Computed values

According to r2SCAN, ordered W$_{0.25}$Mo$_{0.75}$ (space group Fm$\bar{3}$m, no. 225) has a computed fundamental gap including spin–orbit effects of 0.00 eV.